{"formula": "Ba3In2O6", "sg": "I4/mmm, tetragonal", "case": "neutral O monovacancy, O-rich growth conditions", "xc": "r2SCAN", "formation energy [eV]": 3.8}
{"formula": "BaCuGa3", "sg": "I4mm, tetragonal", "case": "neutral H at an interstitial site, 25-atom host supercell, chemical potentials taken from the elemental phases", "xc": "LDA", "remark": "doubtful: it includes the strain energy of another functional's geometry", "formation energy [eV]": -0.6}
{"formula": "Sc4GeC2Bi", "sg": "P-6m2", "case": "neutral C vacancy, 32-atom cell, from the pure elements", "xc": "PBEsol", "formation energy [eV]": 1.7}
{"formula": "Mg10Zn10Ge2Si18AsN39", "sg": "P1, triclinic", "case": "neutral Zn monovacancy, Zn-rich growth conditions", "xc": "r2SCAN", "formation energy [eV]": 2.2}
{"formula": "Rh3In4", "sg": "R-3m, rhombohedral", "case": "neutral Rh monovacancy (14-fold site), supercell of 28 atoms, under rhodium-rich conditions", "xc": "BEEF-vdW", "remark": "doubtful: it includes the strain energy of another functional's geometry", "formation energy [eV]": 0.7}
{"formula": "Ti3Co5B2", "sg": "P4/mbm", "case": "neutral B vacancy, 40-atom cell, from the pure elements", "xc": "PET-OMat-S (machine-learned potential)", "formation energy [eV]": 1.6}
{"formula": "VTe2 (vanadium ditelluride)", "sg": "P-6m2, hexagonal", "case": "neutral vanadium monovacancy (site 3 of 3), supercell of 36 atoms, under tellurium-rich conditions", "xc": "MACE-MPA-0 (machine-learned potential)", "remark": "doubtful: it includes the strain energy of another functional's geometry", "formation energy [eV]": 0.8}
{"formula": "Ti3Ta2NbRu6", "sg": "I4mm, tetragonal", "case": "neutral Ti monovacancy (site 3 of 3), 24-atom host supercell, chemical potentials taken from the elemental phases", "xc": "HSE06", "remark": "doubtful: it includes the strain energy of another functional's geometry", "formation energy [eV]": 1.9}